First-principles data

We ran PET-OMat-S (machine-learned potential) on orthorhombic SiGeN2 (Pmn21) and found that its cell volume is 111.1 Å³, its number of formula units Z is 2 and its volume per atom is 13.89 Å³.

When monoclinic W11Mo5 (Pm) is calculated with r2SCAN, the cell volume V is 253.3 Å³ and the number of atoms in the cell is 16.

We ran r2SCAN+U on CaNiMoO4(O2) (P-1) and found that its cell volume V (Z = 2) is 212.8 Å³.

When cubic Pt7Cu (Fm-3m) is calculated with HSE06, the cell volume V is 472.0 Å³ and the number of formula units Z is 4.

When orthorhombic Hf2NbCN2 (Imm2) is calculated with PET-MAD-S 1.6 (machine-learned potential), the unit cell volume is 139.6 Å³, the number of atoms in the cell is 12 and the volume per atom is 11.64 Å³.

When monoclinic Cu2TlInTe4 (C2) is calculated with SevenNet-l3i5 (machine-learned potential), the cell volume V (Z = 2) is 508.5 Å³.

When rhombohedral In2SeS (R3m) is calculated with PBE+D3(BJ), the unit cell volume (hexagonal axes) is 329.9 Å³, the number of atoms in the cell is 12 and the volume per atom is 27.50 Å³.

When trigonal CuGeF6 (P3) is calculated with r2SCAN, the unit cell volume is 283.5 Å³ and the number of formula units Z is 3.